First-principles data

With r2SCAN+rVV10 with HSE06 band edges, we obtain for Cmcm Gd3NbO7(010) on P-1 HfZrO4(001) [baddeleyite (001)], fit 2 (remark: 4f levels left out) a VBO (Gd3NbO7 relative to HfZrO4) of 1.51 eV and a CBO (Gd3NbO7 relative to HfZrO4) of 0.398 eV. With r2SCAN+U, we obtain for Ca2TaWO6 (calcium tantalum tungsten oxide) (P2_1/c) (temperature: 600 K) a cubic anharmonicity of the forces at classical thermal amplitudes as a percentage of the harmonic term of 22, a Γ_4ph as a percentage of Γ_total for heat-carrying phonons of 13 and a 100 × κC/(κP + κC) of 22. Calculations on RbScSnBr6 (rubidium scandium tin bromide) (P312) with r2SCAN+rVV10 yield a formation energy per atom of -1.57 eV atom⁻¹. Calculations on K2SrCaF6 (P21/c) with r²SCAN yield a computed direct band gap of 7.40 eV. Calculations on La3YAl8 (R3m) with r²SCAN yield a formation energy per atom of -0.54 eV atom⁻¹. Calculations on Ni5SiS2 (I4/mmm) with r2SCAN+rVV10 yield a Vzz at the Si nucleus of -0.47 ×10²¹ V/m², a quadrupole asymmetry parameter for silicon of 0.00, a Vzz at the S nucleus of -2.37 ×10²¹ V/m², a quadrupole asymmetry parameter for sulfur of 0.00, a magnitude of CQ(S) of 3.97 MHz and a frequency of the uppermost S NQR line of 1.99 MHz. With r²SCAN, we obtain for the Zr-Mn-Ni compound Zr2Mn3Ni (P6_3/mmc) a magnetization M of 1.30 Bohr magnetons per atom. Calculations on the V_{N}^0 defect in CaMgHf2N4 (calcium magnesium hafnium nitride) (R-3m) with r²SCAN yield a vacancy-induced change in total magnetic moment of 0.00 Bohr magnetons. With PET-OMat-S (machine-learned potential), we obtain for Y3RuSn3Ge2 (P-62m) (-0.75% uniaxial strain along [1-100]) an atomic volume of 22.7 Å³/atom. With r²SCAN, we obtain for NiScPa2S5 (nickel scandium protactinium sulfide) (Cmc2_1) a magnetization M of 0.03 Bohr magnetons per atom. Calculations on C17H16O5 (P-1) with r2SCAN+rVV10 shifted to the HSE06 gap yield a computed optical absorption onset relative to Eg of 0.24 eV, a direct optical absorption onset E_onset at 10 μm⁻¹ of 2.88 eV, an absorption coefficient at 589 nm from direct transitions of 0.00 per μm and an ideal solar cell efficiency for a 0.5 μm thick absorber with direct absorption only of 7.1 %. With r²SCAN, we obtain for ScNa4SbO6 (C2) (temperature: 600 K) a lattice thermal conductivity κL of 2.5 W/mK, a lattice thermal conductivity without isotope scattering of 2.5 W/mK, a lattice thermal conductivity including grain-boundary scattering (100 nm grains) of 2.1 W/mK, a thermal diffusivity due to phonons of 0.77 mm²/s, a heat capacity at constant volume (Cv) of 3.29 MJ/(m³ K) and a heat-capacity-weighted anharmonic phonon linewidth as a percentage of frequency of 4.8.